As measured, CdLiP (F-43m) has a band gap of 1.3 eV (half-Heusler). HSE06 gives Nowotny–Juza CdLiP a calculated direct band gap of 1.41 eV.
r2SCAN gives Ag₂GeK₂S₄ [Fddd] an average second-order on-site IFC of K atoms of 25 N/m, an average second-order on-site IFC of Ag atoms of 75 N/m, an average second-order on-site IFC of Ge atoms of 255 N/m and an average second-order on-site IFC of S atoms of 120 N/m.
r2SCAN gives AlGaGeMg [Pm] an ε1 at 633 nm of -8.8 and an imaginary part of the dielectric function at 633 nm of 54.
r²SCAN+SOC predicts that p-type carriers in α-Ge₃N₄ has a thermoelectric power (TEP) at 600 K with doping of 1e+18 per cubic centimetre of 695 uV/K, a thermoelectric power (TEP) at 600 K with doping of 1e+19 per cubic centimetre of 496 uV/K, a thermoelectric power (TEP) at 600 K with doping of 1e+20 per cubic centimetre of 296 uV/K and a thermoelectric power (TEP) at 600 K with doping of 1e+21 per cubic centimetre of 81 uV/K.
r2SCAN gives AlBa₂BiO₆ [Fm3̄m] a mean atomic volume of 13.4 Å3/atom.
r²SCAN+SOC predicts that n-type carriers in AsCu₃SSe₃ [Cm] (remark: The undoped crystal's own electrons and holes change the coefficient by 10 μV/K or more up to 10²¹ per cm³ at 300 K, up to 10²¹ at 600 K and up to 10²¹ at 900 K, and the second set's often at heavier doping and lower temperature too. Those values, of which some even have their sign reversed, hang on the overlap, and on giving electrons and holes the same relaxation time. r2SCAN can close a real gap. HSE06 gives these bands no gap) has a thermoelectric power (TEP) at 900 K with doping of 1e+18 per cubic centimetre of 47 uV/K, a thermoelectric power (TEP) at 900 K with doping of 1e+19 per cubic centimetre of 47 uV/K, a thermoelectric power (TEP) at 900 K with doping of 1e+20 per cubic centimetre of 44 uV/K and a thermoelectric power (TEP) at 900 K with doping of 1e+21 per cubic centimetre of 7 uV/K.
r²SCAN+U predicts that Bi₃CrO₇ [C222₁] has a max. atomic-sphere spin moment ms of 2.06 Bohr magnetons and an energy of the lowest competing magnetic order relative to the lowest altermagnetic order of -169 meV per magnetic atom.
r²SCAN+rVV10 predicts that the hexagonal V₂AlC(0001)/TaN(112̄0) (P6̄m2) interface has a work of separation W_sep of 4.88 J/m2, a shortest nearest-neighbour distance across the interface of 2.09 angstrom and a contact potential difference V_CPD of 0.170 eV.